Calculated properties

At the GFN1-xTB (tight binding) level, boron arsenide (BAs) (space group Fmm2, no. 42) shows a unit cell volume (Z = 4) of 140.7 Å³.
At the GGA-PBEsol level, K2LiAlH6 (space group Fm-3m) shows a unit cell volume (Z = 4) of 458.8 Å³.
According to r²SCAN, MoTcRh2 (space group I4/mmm) has a unit cell volume (8 atoms) of 113.4 Å³.
According to PET-OMat-S (machine-learned potential), nickel monoaluminide (NiAl) (space group P6<sub>3</sub>/mmc, no. 194) has a unit cell volume (Z = 2) of 50.13 Å³ and a volume per atom of 12.53 Å³.
At the r²SCAN level, AuGaIN (space group R3m, no. 160) shows a unit cell volume (hexagonal axes, Z = 3) of 265.3 Å³ and a volume per atom of 22.11 Å³.
At the r²SCAN level, LiLu (space group Pm-3m, no. 221) shows a unit cell volume of 47.62 Å³ and a number of atoms in the cell of 2.
According to r²SCAN, monoclinic CeH4Ir (space group C2/c, monoclinic) has a unit cell volume (24 atoms) of 258.0 Å³.
At the GGA-PBEsol level, LiInAsCl (space group R3m) shows a unit cell volume (hexagonal axes, Z = 3) of 310.0 Å³.
At the PET-OMat-S (machine-learned potential) level, ordered In<sub>0.5</sub>Ga<sub>0.25</sub>Al<sub>0.25</sub>Sb (space group P3m1, no. 156) shows a unit cell volume of 266.5 Å³ and a number of atoms in the cell of 8.
At the r2SCAN+rVV10 level, CsDyZnSe3 (space group Cmcm) shows a unit cell volume of 710.2 Å³, a number of formula units Z of 4 and a volume per atom of 29.59 Å³.
At the PET-MAD-S 1.6 (machine-learned potential) level, CdPbSSe (space group R3m, no. 160) shows a unit cell volume (hexagonal axes, Z = 3) of 295.5 Å³ and a volume per atom of 24.62 Å³.
At the GGA-PBEsol level, AsGa<sub>5</sub>N<sub>3</sub>P (space group R3m, no. 160) shows a unit cell volume (hexagonal axes) of 449.1 Å³ and a number of formula units Z of 3.
At the r2SCAN+rVV10 level, ammonium dithiocarbamate (NH<sub>4</sub>CH<sub>2</sub>NS<sub>2</sub>) (space group Cc, no. 9) shows a unit cell volume of 976.8 Å³ and a number of atoms in the cell of 88.
According to HSE, Al<sub>4</sub>CoPt<sub>2</sub> (space group P4/mmm, no. 123) has a unit cell volume (Z = 1) of 104.7 Å³.
According to r2SCAN+rVV10, Rb2AgErCl6 (space group Fm-3m) has a unit cell volume of 1156 Å³, a number of atoms in the cell of 40 and a volume per atom of 28.91 Å³.
At the PET-MAD-S 1.6+D3(BJ) (machine-learned potential) level, wurtzite gallium phosphide shows a unit cell volume (4 atoms) of 79.76 Å³ and a volume per atom of 19.94 Å³.
At the TM level, CMo<sub>2</sub>N<sub>2</sub>Ti (space group Cm, no. 8) shows a unit cell volume of 119.8 Å³ and a number of formula units Z of 2.
According to SCAN+rVV10, cubic spinel cadmium indate has a unit cell volume of 775.6 Å³ and a number of formula units Z of 8.
At the r²SCAN level, KNa2PO4 (space group I-42m) shows a unit cell volume of 221.3 Å³ and a number of formula units Z of 2.
According to GGA-PBEsol, Ti2SiGe (space group C2/m) has a unit cell volume of 119.3 Å³, a number of formula units Z of 2 and a volume per atom of 14.91 Å³.
According to PET-OMat-S (machine-learned potential), CrHf<sub>6</sub>Mn<sub>8</sub>V (space group I4/mmm, no. 139) has a unit cell volume of 477.2 Å³ and a number of formula units Z of 2.
According to HSE, AlRuPdIn (space group F-43m) has a unit cell volume (16 atoms) of 243.0 Å³ and a volume per atom of 15.19 Å³.
According to PET-OMAD-S (machine-learned potential), CuLi<sub>2</sub>Sb (space group P6<sub>3</sub>/mmc, no. 194) has a unit cell volume (Z = 2) of 141.2 Å³ and a volume per atom of 17.66 Å³.
At the r2SCAN+D3(BJ) level, chalcopyrite LiInTe2 (space group I-42d) shows a unit cell volume (Z = 4) of 520.9 Å³.